compound; symmetry; functional; daylight transmission at 10 nm thickness [%]; spectral width of the hyperbolic regime [eV]; average interband ε₂ between 800 and 2500 nm
Ca3Au2; P4/mbm, #127; r2SCAN; 47; 0.00; 38
Ca2AgZn; Amm2, #38; r2SCAN; 45; 0.00; 32
Fr2NaI; P4/mmm, #123; r2SCAN+rVV10; 89; 0.80; 8.1
Hg2NbF6; P-31m; r2SCAN+rVV10; 95; 1.38; 0.00
Y6AsS5; C2/m, #12; r2SCAN; 85; 0.00; 3.3
ScSeS; P21, #4; r2SCAN; 65; 1.44; 0.10